At the r2SCAN level, Ba6 Pd1 Sr2 (#225) shows an energy above hull of 16 meV/atom, a cohesive energy of 2.37 eV/atom and a density of 3.47 g/cm³. According to r2SCAN, Be1 Cs1 H4 K1 (#63) has an energy above hull of 46 meV/atom, a cohesive energy of 2.43 eV/atom and a density of 2.36 g/cm³. At the r2SCAN level, RbCa2ReN4 (Pmn21) shows an energy above hull of 0.0 meV/atom, a cohesive energy of 4.84 eV/atom, a density of 4.69 g/cm³ and a formation energy with spin-orbit coupling of -0.884 eV/atom. According to r²SCAN+rVV10, Ag1 Br5 K1 Y1 (#15) has an energy above hull of 53 meV/atom, a cohesive energy of 3.62 eV/atom and a density of 3.99 g/cm³. At the r2SCAN level, Al1 Bi1 Ga2 O6 (#15) shows an energy above hull of 117 meV/atom, a cohesive energy of 4.96 eV/atom, a density of 5.79 g/cm³ and a formation energy with spin-orbit coupling of -2.045 eV/atom. According to r2SCAN, Mg1 Ni2 O4 (#88) has an energy above hull of 22 meV/atom, a cohesive energy of 4.82 eV/atom and a density of 4.95 g/cm³. At the r²SCAN+rVV10 level, Cs2AgGaCl6 (Fm-3m) shows an energy above hull of 11 meV/atom, a cohesive energy of 3.27 eV/atom and a density of 4.13 g/cm³. At the r²SCAN+rVV10 level, Cs2 I5 O1 Pa1 (#107) shows an energy above hull of 46 meV/atom, a cohesive energy of 3.87 eV/atom, a density of 4.81 g/cm³ and a formation energy with spin-orbit coupling of -1.804 eV/atom.